- barium trisulfide (BaS3) [Aea2]: r2SCAN volume of the unit cell 457.8 Å³, number of formula units Z 4
- Nb3Mo13 [Amm2]: PBEsol volume of the conventional unit cell 502.0 Å³, number of formula units Z 2, volume per atom 15.69 Å³
- HfZr2SiN2 [Amm2]: SevenNet-l3i5 (machine-learned potential) volume of the unit cell 204.2 Å³, number of atoms in the cell 12
- Mg2CoB6 [Pbam]: r2SCAN volume of the unit cell (Z = 4) 312.8 Å³, volume per atom 8.690 Å³
- SnSb2Te4 [I-4m2]: PET-OMAD-S (machine-learned potential) volume of the unit cell (14 atoms) 451.4 Å³
- PdRu3 [Pm-3m]: PBE+D3(BJ) cell volume V (Z = 1) 54.91 Å³
- Ba3PbSn2O9 [P-3m1]: r2SCAN cell volume (15 atoms) 219.5 Å³
- NiPtSi2 [Pmn2_1]: OFR2 unit cell volume 108.2 Å³, number of formula units Z 2
- TaWPt2Te8 [P2/m]: PET-MAD-S 1.6 (machine-learned potential) cell volume V (12 atoms) 329.4 Å³
- TiTaTc [I4mm]: r2SCAN+rVV10 unit cell volume 95.34 Å³, number of formula units Z 2, volume per atom 15.89 Å³
- Ba2MgSe2Cl2 [I4/mmm]: BLYP cell volume V (Z = 2) 460.0 Å³
- cubic calcium metastannate: r2SCAN+D3(BJ) cell volume (5 atoms) 64.44 Å³, volume per atom 12.89 Å³
- WSiO4 [F-43m]: MACE-MPA-0 (machine-learned potential) unit cell volume 566.2 Å³, number of atoms in the cell 24
- MgCdZn2O4 [P3m1]: r2SCAN conventional cell volume (8 atoms) 103.3 Å³
- Sn2Te5 [C2/m]: rev-vdW-DF2 unit cell volume (Z = 2) 483.7 Å³, volume per atom 34.55 Å³
- Sr2MoH2 [Fmmm]: MACE-MPA-0 (machine-learned potential) cell volume (20 atoms) 456.6 Å³
- U3Ru2RhSn3 [P-6]: PBEsol unit-cell volume 180.1 Å³, number of formula units Z 1
- strontium molybdate(VI) (SrMoO4) [P-4]: r2SCAN unit cell volume 270.4 Å³, number of atoms in the cell 18
- Be2OS [I-42d]: r2SCAN cell volume V 163.4 Å³, number of atoms in the cell 16
- Heusler MnCo2Si: PBE volume of the unit cell 178.1 Å³, number of formula units Z 4
- LaNiZnGa [R3m]: HSE12+SOC cell volume V (hexagonal axes, 12 atoms) 238.6 Å³
- YMgCu [P-62m]: PBE unit cell volume 193.7 Å³, number of atoms in the cell 9
- Ca2AlTaO6 [P4/mmm]: revTPSS volume of the unit cell (10 atoms) 117.2 Å³
- Fe2CoPt3 [P2/m]: r2SCAN cell volume V 82.51 Å³, number of formula units Z 1